First-principles data

Formula; Functional; Remark; Fe spin moment [Bohr magnetons]
Fe₃Al₂Si₃O₁₂ garnet; HSE06+D3; D3 may have made this false; 3.57